Formula; Space group; Case; Functional; Remark; Result
SrAg2InAl; Imm2; -; DFT-r2SCAN; -; "permittivity at 633 nm (ε1) -12; permittivity at 633 nm (ε2) 19"
Li3NbO4; P2/c; (011) surface, ending in Li2O over O, from the bulk band edges; DFT-HSE06; -; surface electron affinity 1.9 eV
Sr2BiFeSe5; Pnma; -; r2SCAN+rVV10; -; "density 5.63 g/cm³; energy above competing phases 28 meV/atom; cohesive energy 4.03 eV/atom"
Pb0.378Mg0.622Se; No. 225; random-alloy phase; r2SCAN+rVV10; -; "mixing energy 64.2 meV/atom; interaction parameter 0.546 eV per shared site; density 6.02 g/cm³; volume above Vegard's law 1.9 %"
Ag1 Au1 Nb10; No. 12; -; PET-MAD-S 1.6 (machine-learned potential); -; volume 18 Å³ per atom
rhombohedral BiFeO3; No. 161; under +2.25% shear between [1-100] and [0001]; DFT-PBEsol; doubtful; mean electron mass 4.63 electron masses
Ba2 O6 Pr1 Ru1; No. 123; +4.5% uniaxial strain parallel to [100]; HLE17; -; calculated band gap 0.0 eV
K1 La1 O12 P4; No. 4; -; DFT-r2SCAN; -; "strongest Raman line 1175 cm-1; strongest Raman line percent of area 19; strongest Raman line efficiency 39 ×10⁻⁹ per cm per sr; total Raman efficiency 210 ×10⁻⁹ per cm per sr; mean electronic permittivity 2.56"
S1 Ta6; No. 2; (010) surface, Ta termination above Ta and S; DFT-r2SCAN; -; outer atoms move out from slab middle (Ta) -0.26 Å
monoclinic Nb2O5(001)/orthorhombic Ag2GeS3(100) junction; -; -; r2SCAN+rVV10; -; "work of separation 0.23 J/m²; shortest distance across 2.57 Å; interface dipole -0.01 eV"
F6 K2 Pb1 Sn1; No. 6; -; EV93; -; "mean electronic relative permittivity 2.508; long-wavelength refractive index (mean over directions) 1.584"
Mo1 Nb1 O6 Sn1; No. 102; -; r2SCAN+U and HSE06; -; "largest longitudinal e 0.56 C/m²; largest longitudinal d 2.6 pC/N; largest shear d 5.7 pC/N; size of hydrostatic d 1.8 pC/N; largest longitudinal g 14.9 mV m/N; largest thickness coupling k2 0.6 %"
F7 Pu1 Ti1; No. 4; -; r2SCAN+U; -; energy of formation -3.9 eV per atom
As1 Sb1 Te3; No. 12; calculated at 300 K; r2SCAN+rVV10; -; "lattice thermal conductivity (a) 0.66 W/(m K); lattice thermal conductivity (b) 1.8 W/(m K); lattice thermal conductivity (c) 1.1 W/(m K)"
ZrRhNiCu; Pmmm; -; DFT-r2SCAN; without LO-TO splitting; top optical phonon 239 cm⁻¹
Ge1 Hf3 O8; No. 215; antimony incorporated on the germanium sublattice; r2SCAN with HSE06 band edges; -; "transition level above valence band (+1/-1) 4.17 eV; transition level below conduction band (+1/-1) 1.93 eV"